r2SCAN predicts that tetragonal Hf₂ZrRu in P4/mmm has a mean Bader basin volume (Hf) of 17.6 Å³, a mean Bader basin volume (Zr) of 20.5 Å³ and a mean Bader basin volume (Ru) of 22.6 Å³.

r2SCAN+rVV10 predicts that rhombohedral Rb₃Dy₃PaS₈ in R-3m has a mean Bader basin volume (Rb) of 28.0 Å³, a mean Bader basin volume (Dy) of 15.8 Å³, a mean Bader basin volume (Pa) of 20.1 Å³ and a mean Bader basin volume (S) of 33.3 Å³.

r2SCAN gives triclinic Ag₄SF in P-1 a mean Bader basin volume (Ag) of 17.5 Å³, a mean Bader basin volume (S) of 20.0 Å³ and a mean Bader basin volume (F) of 12.1 Å³.

r2SCAN gives orthorhombic Hf₄CoCu₃ in Pmm2 a mean Bader basin volume (Hf) of 15.2 Å³, a mean Bader basin volume (Co) of 18.1 Å³ and a mean Bader basin volume (Cu) of 18.0 Å³.

r2SCAN gives tetragonal Sc₃ZrGa₁₂ in P4/mmm a mean Bader basin volume (Sc) of 11.2 Å³, a mean Bader basin volume (Zr) of 15.0 Å³ and a mean Bader basin volume (Ga) of 18.5 Å³.

r2SCAN+rVV10 gives rhombohedral BiScSe₃ in R3m a mean Bader basin volume (Sc) of 11.1 Å³, a mean Bader basin volume (Bi) of 23.6 Å³ and a mean Bader basin volume (Se) of 32.5 Å³.

r2SCAN gives orthorhombic CuRhSnS₄ in Imma a mean Bader basin volume (Cu) of 14.7 Å³, a mean Bader basin volume (Rh) of 14.1 Å³, a mean Bader basin volume (Sn) of 14.3 Å³ and a mean Bader basin volume (S) of 21.9 Å³.

r2SCAN+U gives tetragonal Sr₃Fe₂RhO₉ in P4/mmm a mean Bader basin volume (Sr) of 15.4 Å³, a mean Bader basin volume (Fe) of 6.8 Å³, a mean Bader basin volume (Rh) of 10.0 Å³ and a mean Bader basin volume (O) of 11.8 Å³.

r2SCAN+rVV10 gives monoclinic SrCdInCl₅ in C2/c a mean Bader basin volume (Sr) of 18.8 Å³, a mean Bader basin volume (Cd) of 20.0 Å³, a mean Bader basin volume (In) of 33.0 Å³ and a mean Bader basin volume (Cl) of 35.6 Å³.

r2SCAN+rVV10 gives Cs2IrI2Cl4 in I4/mmm a mean Bader basin volume (Cs) of 36.2 Å³, a mean Bader basin volume (Ir) of 15.5 Å³, a mean Bader basin volume (I) of 40.9 Å³ and a mean Bader basin volume (Cl) of 28.8 Å³.

r2SCAN gives PdGa in P213 a mean Bader basin volume (Pd) of 17.0 Å³ and a mean Bader basin volume (Ga) of 12.5 Å³.

r2SCAN gives YNi4Sn in F-43m a mean Bader basin volume (Y) of 13.4 Å³, a mean Bader basin volume (Ni) of 13.2 Å³ and a mean Bader basin volume (Sn) of 19.3 Å³.

r2SCAN+rVV10 gives monoclinic CsCu₂I₂Cl in P2₁/m a mean Bader basin volume (Cs) of 38.3 Å³, a mean Bader basin volume (Cu) of 14.1 Å³, a mean Bader basin volume (I) of 42.3 Å³ and a mean Bader basin volume (Cl) of 31.5 Å³.

r2SCAN predicts that PaSi2 in P6/mmm has a mean Bader basin volume (Pa) of 20.6 Å³ and a mean Bader basin volume (Si) of 17.3 Å³.

r2SCAN gives hexagonal MgAgGa in P-62m a mean Bader basin volume (Mg) of 6.3 Å³, a mean Bader basin volume (Ag) of 25.0 Å³ and a mean Bader basin volume (Ga) of 21.8 Å³.

r2SCAN predicts that orthorhombic Ti₆Mn₅In in Immm has a mean Bader basin volume (Ti) of 11.9 Å³, a mean Bader basin volume (Mn) of 18.4 Å³ and a mean Bader basin volume (In) of 23.8 Å³.